MgZn3Se4 (I-42m), Li on Mg's site
functional: r2SCAN with HSE06 band edges
remark: further charges may be stable
0–0 transition energy for electron capture starting from charge state 0: 2.29 eV
reorganisation energy λ for electron capture by a centre of charge 0: 0.54 eV
mean phonon energy of the q → q − 1 electron-capture transition with q = 0: 23 meV
lower bound on the Huang–Rhys factor S for electron capture in charge state 0: 23.1
classical barrier for nonradiative electron capture in the 0 charge state: 1.43 eV
peak photon energy emitted if electron capture by the 0 charge state is radiative: 1.75 eV

orthorhombic B14CaMg (Imma, #74), Ca vacancy defect (v_Ca)
functional: r2SCAN with HSE06 band edges
0–0 transition energy for electron capture starting from charge state 0: 1.05 eV
reorganisation energy λ for electron capture by a centre of charge 0: 0.38 eV
mean phonon energy of the q → q − 1 electron-capture transition with q = 0: 68 meV
lower bound on the Huang–Rhys factor S for electron capture in charge state 0: 5.6
classical barrier for nonradiative electron capture in the 0 charge state: 0.30 eV
peak photon energy emitted if electron capture by the 0 charge state is radiative: 0.67 eV

tetragonal AgAuF4 (I4/mcm, #140), Au vacancy defect (v_Au)
functional: r2SCAN with HSE06 band edges
remark: further charges may be stable
zero-phonon energy for hole capture at a centre of charge -1: 1.42 eV
reorganization energy for hole capture by the q = -1 defect: 0.15 eV
free-to-bound emission peak (radiative hole capture, initial q = -1): 1.27 eV
emission FWHM at 300 K for hole capture in charge state -1: 0.20 eV

orthorhombic LaP6Si2 (Cmc21, #36), Si vacancy defect (v_Si), at (0.17, 0.18, 0.19) on the 8b Wyckoff position
functional: r2SCAN with HSE06 band edges
zero-phonon energy for hole capture at a centre of charge -2: 0.76 eV
reorganization energy for hole capture by the q = -2 defect: 0.15 eV
free-to-bound emission peak (radiative hole capture, initial q = -2): 0.61 eV